Computed values

r²SCAN predicts that Sr2CuNSe (P4/mmm) has a 3d-projected electron count per Cu site in the occupied bands of 9.6, a band center ε_3d − E_VBM of occupied Cu states of -3.11 eV, a 2p-projected electron count per N site in the occupied bands of 4.8, a band center ε_2p − E_VBM of occupied N states of -2.93 eV, a 4p-projected electron count per Se site in the occupied bands of 5.4 and a band center ε_4p − E_VBM of occupied Se states of -3.32 eV.
r²SCAN predicts that SmScSi (I4/mmm) has a 5d-projected electron count per Sm site in the occupied bands of 2.2, a normalized first moment of the occupied Sm 5d projected density of states about EF of -1.67 eV, a 3d-projected electron count per Sc site in the occupied bands of 1.8, a normalized first moment of the occupied Sc 3d projected density of states about EF of -1.53 eV, a 3p-projected electron count per Si site in the occupied bands of 3.3 and a normalized first moment of the occupied Si 3p projected density of states about EF of -2.08 eV.
r2SCAN+U gives K2TlPuBr6 (P21/c) a 3p-projected electron count per K site in the occupied bands of 6.0, a band center ε_3p − E_VBM of occupied K states of -12.92 eV, a 6s-projected electron count per Tl site in the occupied bands of 1.9, a band center ε_6s − E_VBM of occupied Tl states of -3.81 eV, a 6p-projected electron count per Tl site in the occupied bands of 0.8 and a 6d-projected electron count per Pu site in the occupied bands of 1.9.
r²SCAN gives Ti3Co4Sn (P4/mmm) a 5p-projected electron count per Sn site in the occupied bands of 3.3 and a normalized first moment of the occupied Sn 5p projected density of states about EF of -4.20 eV.
r2SCAN+U gives Cs2UBr6 (Fm-3m) a 5p-projected electron count per Cs site in the occupied bands of 6.0, a band center ε_5p − E_VBM of occupied Cs states of -7.46 eV, a 6d-projected electron count per U site in the occupied bands of 2.3, a 5f-projected electron count per U site in the occupied bands of 2.8, a band center ε_5f − E_VBM of occupied U states of -0.74 eV and a 4p-projected electron count per Br site in the occupied bands of 5.4.
r2SCAN+rVV10 predicts that C17H17BrClNO3 (P-1) has a 2p-projected electron count per C site in the occupied bands of 2.7, a band center ε_2p − E_VBM of occupied C states of -5.58 eV, a 1s-projected electron count per H site in the occupied bands of 0.7, a band center ε_1s − E_VBM of occupied H states of -6.29 eV, a 2p-projected electron count per O site in the occupied bands of 4.5 and a band center ε_2p − E_VBM of occupied O states of -5.07 eV.
r2SCAN+rVV10 predicts that Pb6WO6(BO3)2 (Cmcm) has a 6s-projected electron count per Pb site in the occupied bands of 1.8, a band center ε_6s − E_VBM of occupied Pb states of -5.90 eV, a 6p-projected electron count per Pb site in the occupied bands of 1.0, a band center ε_6p − E_VBM of occupied Pb states of -3.39 eV, a 5d-projected electron count per W site in the occupied bands of 3.2 and a band center ε_5d − E_VBM of occupied W states of -4.90 eV.
r²SCAN predicts that Ba2Pd6GaAl (R-3m) has a 5p-projected electron count per Ba site in the occupied bands of 6.0, a normalized first moment of the occupied Ba 5p projected density of states about EF of -13.70 eV, a 4d-projected electron count per Pd site in the occupied bands of 9.5, a normalized first moment of the occupied Pd 4d projected density of states about EF of -2.74 eV, a 4s-projected electron count per Ga site in the occupied bands of 1.3 and a normalized first moment of the occupied Ga 4s projected density of states about EF of -6.62 eV.
r²SCAN gives BaCu3Ge2 (C2/m) a 4p-projected electron count per Ge site in the occupied bands of 3.5 and a normalized first moment of the occupied Ge 4p projected density of states about EF of -2.76 eV.
r²SCAN gives Tm3Fe2Ge3 (Cmcm) a 5d-projected electron count per Tm site in the occupied bands of 2.2, a normalized first moment of the occupied Tm 5d projected density of states about EF of -2.50 eV, a 3d-projected electron count per Fe site in the occupied bands of 6.7, a normalized first moment of the occupied Fe 3d projected density of states about EF of -2.58 eV, a 4s-projected electron count per Ge site in the occupied bands of 1.3 and a normalized first moment of the occupied Ge 4s projected density of states about EF of -9.06 eV.
r²SCAN predicts that Sc5Pt2 (Ibam) has a 3d-projected electron count per Sc site in the occupied bands of 1.9, a normalized first moment of the occupied Sc 3d projected density of states about EF of -1.66 eV, a 5d-projected electron count per Pt site in the occupied bands of 8.9 and a normalized first moment of the occupied Pt 5d projected density of states about EF of -3.79 eV.
r²SCAN gives Zr2NiN (Cmcm) a 4d-projected electron count per Zr site in the occupied bands of 2.8, a normalized first moment of the occupied Zr 4d projected density of states about EF of -2.76 eV, a 3d-projected electron count per Ni site in the occupied bands of 8.8, a normalized first moment of the occupied Ni 3d projected density of states about EF of -2.00 eV, a 2p-projected electron count per N site in the occupied bands of 4.1 and a normalized first moment of the occupied N 2p projected density of states about EF of -4.98 eV.
r2SCAN+rVV10 gives Rb4La3BiS8 (R-3m) a 4p-projected electron count per Rb site in the occupied bands of 6.0, a band center ε_4p − E_VBM of occupied Rb states of -9.96 eV, a 5d-projected electron count per La site in the occupied bands of 1.7, a 4f-projected electron count per La site in the occupied bands of 0.2, a band center ε_4f − E_VBM of occupied La states of -0.70 eV and a 6s-projected electron count per Bi site in the occupied bands of 2.0.
r2SCAN+rVV10 predicts that PbSn2Se3 (P-3m1) has a 6s-projected electron count per Pb site in the occupied bands of 1.9, a normalized first moment of the occupied Pb 6s projected density of states about EF of -8.24 eV, a 6p-projected electron count per Pb site in the occupied bands of 1.7, a 5s-projected electron count per Sn site in the occupied bands of 1.9, a normalized first moment of the occupied Sn 5s projected density of states about EF of -6.31 eV and a 5p-projected electron count per Sn site in the occupied bands of 1.7.
r2SCAN+rVV10 predicts that RbK3ZnSb2 (P63/mmc) has a 4p-projected electron count per Rb site in the occupied bands of 6.0, a band center ε_4p − E_VBM of occupied Rb states of -12.10 eV, a 3p-projected electron count per K site in the occupied bands of 6.0, a band center ε_3p − E_VBM of occupied K states of -14.52 eV, a 3d-projected electron count per Zn site in the occupied bands of 10 and a band center ε_3d − E_VBM of occupied Zn states of -6.84 eV.
r2SCAN+U predicts that CrTiSbO6 (P42nm) has a 3d-projected electron count per Cr site in the occupied bands of 4.0, a band center ε_3d − E_VBM of occupied Cr states of -2.13 eV, a 3d-projected electron count per Ti site in the occupied bands of 1.8, a band center ε_3d − E_VBM of occupied Ti states of -4.05 eV, a 5s-projected electron count per Sb site in the occupied bands of 0.7 and a band center ε_5s − E_VBM of occupied Sb states of -8.78 eV.
r²SCAN predicts that Y4NiGa3 (Pmm2) has a 4p-projected electron count per Ga site in the occupied bands of 2.5 and a normalized first moment of the occupied Ga 4p projected density of states about EF of -1.87 eV.
r²SCAN gives NiZn2In (Cmcm) a 3d-projected electron count per Ni site in the occupied bands of 9.0, a normalized first moment of the occupied Ni 3d projected density of states about EF of -1.87 eV, a 3d-projected electron count per Zn site in the occupied bands of 10, a normalized first moment of the occupied Zn 3d projected density of states about EF of -7.48 eV, a 5s-projected electron count per In site in the occupied bands of 1.5 and a normalized first moment of the occupied In 5s projected density of states about EF of -5.81 eV.
r2SCAN+rVV10 gives K2PbSnSb2 (P3m1) a 3p-projected electron count per K site in the occupied bands of 6.0, a band center ε_3p − E_VBM of occupied K states of -15.48 eV, a 6s-projected electron count per Pb site in the occupied bands of 1.9, a band center ε_6s − E_VBM of occupied Pb states of -8.73 eV, a 6p-projected electron count per Pb site in the occupied bands of 2.3 and a band center ε_6p − E_VBM of occupied Pb states of -2.94 eV.
r²SCAN predicts that HoRhGe (Pnma) has a 5d-projected electron count per Ho site in the occupied bands of 2.1, a normalized first moment of the occupied Ho 5d projected density of states about EF of -2.63 eV, a 4d-projected electron count per Rh site in the occupied bands of 8.3, a normalized first moment of the occupied Rh 4d projected density of states about EF of -2.74 eV, a 4s-projected electron count per Ge site in the occupied bands of 1.3 and a normalized first moment of the occupied Ge 4s projected density of states about EF of -9.25 eV.
r2SCAN+rVV10 gives Ba8SbP4 (C2/m) a 3p-projected electron count per P site in the occupied bands of 5.0 and a normalized first moment of the occupied P 3p projected density of states about EF of -1.48 eV.
r²SCAN gives LiSrRuF6 (P312) a 4d-projected electron count per Ru site in the occupied bands of 6.0, a band center ε_4d − E_VBM of occupied Ru states of -2.36 eV, a 2p-projected electron count per F site in the occupied bands of 5.7 and a band center ε_2p − E_VBM of occupied F states of -5.32 eV.
r²SCAN predicts that FrCu(SO4)2 (P-1) has a 3d-projected electron count per Cu site in the occupied bands of 9.1, a band center ε_3d − E_VBM of occupied Cu states of -2.33 eV, a 3p-projected electron count per S site in the occupied bands of 1.2, a band center ε_3p − E_VBM of occupied S states of -5.91 eV, a 2p-projected electron count per O site in the occupied bands of 4.8 and a band center ε_2p − E_VBM of occupied O states of -2.82 eV.
r²SCAN gives SrMg30ZnO32 (P4/mmm) a 3d-projected electron count per Zn site in the occupied bands of 9.9, a band center ε_3d − E_VBM of occupied Zn states of -4.44 eV, a 2p-projected electron count per O site in the occupied bands of 5.5 and a band center ε_2p − E_VBM of occupied O states of -2.50 eV.